Computed values

Co<sub>2</sub>Mn<sub>3</sub>F<sub>10</sub> (space group C2/m, monoclinic)
functional: r2SCAN+U
conventional cell volume: 375.0 Å³
number of formula units Z: 2

PtSiS (space group Pca2<sub>1</sub>, orthorhombic)
functional: SevenNet-0+D3(BJ) (machine-learned potential)
conventional cell volume (Z = 4): 191.9 Å³

Ga<sub>6</sub>BAs<sub>7</sub> (space group R3m, rhombohedral)
functional: N12
conventional cell volume (hexagonal axes): 892.4 Å³
number of formula units Z: 3

orthorhombic barium metagermanate
functional: r2SCAN
conventional cell volume: 342.4 Å³
number of atoms in the cell: 20
volume per atom: 17.12 Å³

YTiNb2Ge2 (space group P4mm)
functional: BEEF-vdW
conventional cell volume (Z = 1): 116.2 Å³

ZrNi<sub>2</sub>Ge<sub>2</sub> (space group I4/mmm, tetragonal)
functional: PBE
conventional cell volume (10 atoms): 150.2 Å³
volume per atom: 15.02 Å³

Al2B (space group P-3m1)
functional: LDA
conventional cell volume (Z = 2): 74.22 Å³

Zn<sub>2</sub>HfTiN<sub>4</sub> (space group Pmn2<sub>1</sub>, orthorhombic)
functional: HSE06
conventional cell volume: 202.7 Å³
number of formula units Z: 2